Simulation summary

At the DFT (r2SCAN) level, Ba2AuScO4 (#123) shows a barium phonon band centre of 100 1/cm, a gold phonon band centre of 95 1/cm, a scandium phonon band centre of 292 1/cm and an oxygen phonon band centre of 358 1/cm.
At the r2SCAN+rVV10 level, C4H4O4N2 (P21/c) shows a carbon phonon band centre of 825 1/cm, a hydrogen phonon band centre of 1660 1/cm, an oxygen phonon band centre of 459 1/cm and a nitrogen phonon band centre of 894 1/cm.
According to r2SCAN+rVV10, BaGdCuTe3 (#63) has a barium phonon band centre of 78 1/cm, a gadolinium phonon band centre of 97 1/cm, a copper phonon band centre of 101 1/cm and a tellurium phonon band centre of 103 1/cm.
At the DFT (r2SCAN) level, RbZnBP2O8 (#2) shows a rubidium phonon band centre of 66 1/cm, a zinc phonon band centre of 189 1/cm, a boron phonon band centre of 838 1/cm, a phosphorus phonon band centre of 652 1/cm and an oxygen phonon band centre of 546 1/cm.
According to r2SCAN+U, Ca2NiTiO6 (#148) has a calcium phonon band centre of 198 1/cm, a nickel phonon band centre of 363 1/cm, a titanium phonon band centre of 297 1/cm and an oxygen phonon band centre of 419 1/cm.
At the DFT (r2SCAN) level, V7S8 (P-1) shows a mean phonon frequency of 244 1/cm, a θD (from mean phonon frequency) of 469 K, a largest phonon DOS gap of 0 1/cm, a ZPE of 45.5 meV per atom and a cv at 298 K of 0.539 J/(g K).
At the r2SCAN+U level, BaMnAsO6 (#149) shows a barium phonon band centre of 88 1/cm, a manganese phonon band centre of 309 1/cm, an arsenic phonon band centre of 251 1/cm and an oxygen phonon band centre of 439 1/cm.
According to DFT (r2SCAN), Ca2FeN2 (C2/m) has a calcium phonon band centre of 215 1/cm, an iron phonon band centre of 237 1/cm and a nitrogen phonon band centre of 434 1/cm.
At the DFT (r2SCAN) level, strontium disulfate (SrS2O7) (#2) shows a strontium phonon band centre of 130 1/cm, a sulfur phonon band centre of 673 1/cm and an oxygen phonon band centre of 504 1/cm.
At the r2SCAN+rVV10 level, Ni(O2)2F2 (#29) shows a nickel phonon band centre of 243 1/cm, an oxygen phonon band centre of 387 1/cm and a fluorine phonon band centre of 309 1/cm.
According to DFT (r2SCAN), RhSbP (#14) has a rhodium phonon band centre of 198 1/cm, an antimony phonon band centre of 151 1/cm and a phosphorus phonon band centre of 325 1/cm.
At the r2SCAN+rVV10 level, Cs2Ag2ThSe4 (#12) shows a cesium phonon band centre of 61 1/cm, a silver phonon band centre of 78 1/cm, a thorium phonon band centre of 95 1/cm and a selenium phonon band centre of 130 1/cm.
At the r2SCAN+rVV10 level, coloradoite (mercury telluride) shows a mercury phonon band centre of 58 1/cm and a tellurium phonon band centre of 109 1/cm.
At the r2SCAN+rVV10 level, RbS3 (P-1) shows a rubidium phonon band centre of 70 1/cm and a sulfur phonon band centre of 223 1/cm.
At the r2SCAN+rVV10 level, Sn(SCN)2 (P-1) shows a tin phonon band centre of 92 1/cm, a carbon phonon band centre of 749 1/cm, a nitrogen phonon band centre of 544 1/cm and a sulfur phonon band centre of 232 1/cm.
According to DFT (r2SCAN), Ca3Cr3N5 (#2) has a calcium phonon band centre of 201 1/cm, a chromium phonon band centre of 287 1/cm and a nitrogen phonon band centre of 428 1/cm.
At the DFT (r2SCAN) level, TiCoP (#62) shows a titanium phonon band centre of 260 1/cm, a cobalt phonon band centre of 236 1/cm and a phosphorus phonon band centre of 365 1/cm.
According to DFT (r2SCAN), rhombohedral Cr2S3 (R-3) has a chromium phonon band centre of 225 1/cm and a sulfur phonon band centre of 275 1/cm.
According to DFT (r2SCAN), beta-copper(I) thiocyanate (#186) has a copper phonon band centre of 123 1/cm, a carbon phonon band centre of 722 1/cm, a nitrogen phonon band centre of 557 1/cm and a sulfur phonon band centre of 297 1/cm.
According to DFT (r2SCAN), PbTm2S4 (#62) has a lead phonon band centre of 47 1/cm, a thulium phonon band centre of 104 1/cm and a sulfur phonon band centre of 223 1/cm.
According to r2SCAN+rVV10, SrBiCuSe3 (#11) has a strontium phonon band centre of 105 1/cm, a bismuth phonon band centre of 76 1/cm, a copper phonon band centre of 99 1/cm and a selenium phonon band centre of 127 1/cm.
According to DFT (r2SCAN), MgSi23 (#223) has a magnesium phonon band centre of 85 1/cm and a silicon phonon band centre of 319 1/cm.
At the DFT (r2SCAN) level, μ-phase Ta7Fe6 shows a tantalum phonon band centre of 129 1/cm and an iron phonon band centre of 231 1/cm.
At the DFT (r2SCAN) level, Cr2VSe4 (C2/m) shows a chromium phonon band centre of 216 1/cm, a vanadium phonon band centre of 191 1/cm and a selenium phonon band centre of 161 1/cm.
At the DFT (r2SCAN) level, Er3Al2 (#136) shows an erbium phonon band centre of 84 1/cm and an aluminum phonon band centre of 226 1/cm.
At the r2SCAN+rVV10 level, Eu4As2O (#139) shows a mean phonon frequency of 126 1/cm, a θD (from mean phonon frequency) of 242 K, a largest phonon DOS gap of 173 1/cm, a ZPE of 23.5 meV per atom and a cv at 298 K of 0.216 J/(g K).
At the r2SCAN+rVV10 level, Sr3InP3 (#62) shows a strontium phonon band centre of 113 1/cm, an indium phonon band centre of 121 1/cm and a phosphorus phonon band centre of 224 1/cm.
According to DFT (r2SCAN), Ti5AlSb2 (#140) has a titanium phonon band centre of 210 1/cm, an aluminum phonon band centre of 313 1/cm and an antimony phonon band centre of 142 1/cm.
According to DFT (r2SCAN), CdZnO2 (P-4m2) has a cadmium phonon band centre of 122 1/cm, a zinc phonon band centre of 176 1/cm and an oxygen phonon band centre of 419 1/cm.
According to DFT (r2SCAN), Ba2CaWN4 (Fddd) has a barium phonon band centre of 90 1/cm, a calcium phonon band centre of 225 1/cm, a tungsten phonon band centre of 197 1/cm and a nitrogen phonon band centre of 439 1/cm.
At the r2SCAN+rVV10 level, CrTeSe4 (C2/m) shows a mean phonon frequency of 149 1/cm, a θD (from mean phonon frequency) of 286 K, a largest phonon DOS gap of 0 1/cm, a ZPE of 27.7 meV per atom and a cv at 298 K of 0.288 J/(g K).
According to DFT (r2SCAN), LaFe4Al8 (#139) has a lanthanum phonon band centre of 126 1/cm, an iron phonon band centre of 205 1/cm and an aluminum phonon band centre of 264 1/cm.